First-principles data

With r2SCAN+rVV10, we obtain for C14H14Cl2N2OZn [P-1] a calculated electronic band gap of 2.0 eV.

With r2SCAN with HSE06 band edges, we obtain for the V(La) defect in hexagonal lanthanum oxide [P-3m1] (remark: further charges may be stable) a number of unpaired electrons in the +3 charge state of 0.00, a number of unpaired electrons in the +2 charge state of 1, a number of unpaired electrons in the +1 charge state of 0.00, a number of unpaired electrons in the -1 charge state of 0.00 and a number of unpaired electrons in the -3 charge state of 0.00.

With r2SCAN, we obtain for Na2S3U [C2/m] an electron occupation of the 6d subshell per uranium atom of 2.4, an electron occupation of the 5f subshell per uranium atom of 2.9, a uranium 5f band centre (filled states only, Fermi level at zero) of -1.21 eV, an electron occupation of the 3p subshell per sulfur atom of 4.7 and a sulfur 3p band centre (filled states only, Fermi level at zero) of -3.14 eV.

Calculations on In2Mg3Se6 [R3] with r2SCAN yield a NLO coefficient d_powder of 12.0 pm/V, a maximum SHG coefficient d for parallel pump and harmonic polarizations of 18.9 pm/V and a Miller δ of 0.148 pm/V.

With r2SCAN+rVV10 with HSE06 band edges, we obtain for the Ti3AlC(100) [Pm-3m]/BP(110) [F-43m] contact (remark: this method failed a lab check: a barrier's change between two metals on one substrate) an n-type Schottky barrier height of 1.22 eV and a p-type Schottky barrier height of 0.73 eV.

With r2SCAN+rVV10, we obtain for BiCa2GaP [P2_1/m] a real part of the relative permittivity at 633 nm of 8.1 and an imaginary part of the dielectric function at 633 nm of 11.

Calculations on the Ag2SiS3(001) [P2_1/c]/OsSb2(101) [Pnnm] interface with r2SCAN+rVV10 yield a work per unit area to separate the interface into two free surfaces of 0.79 J m-2, a shortest nearest-neighbour distance across the interface of 2.70 Å and an interface dipole of 0.05 eV.

Calculations on GaIn4N5 [I-4] with r2SCAN+rVV10 yield an average volume per atom of 15 Å^3/atom.